1. Hf2Ti5Al13 (Pmm2): r2SCAN (remark: the magnetic order is undecided) magnetic moment 0.00 μB per formula unit
2. Fe5Pb (#164): MS2 (remark: another spin order may be lower) magnetic moment 12.67 μB per formula unit
3. LiLu(NO3)3Cl (#1): HSE06 magnetic moment 0.00 μB per formula unit
4. K2NaMnH6 (#164): r2SCAN (remark: the magnetic order is undecided) magnetic moment 0.00 μB per formula unit
5. NaPuTeSe (#160): r2SCAN+rVV10 magnetic moment 5.0 μB per formula unit
6. KPdPu2Se4 (#63): r2SCAN+rVV10 magnetic moment 9.33 μB per formula unit
7. Ir4Mn (C2/m): PBEsol+SOC magnetic moment 0.00 μB per formula unit
8. SrFe2As2 (#139): revTPSS (remark: in its own antiferromagnetic order) magnetic moment 0.00 μB per formula unit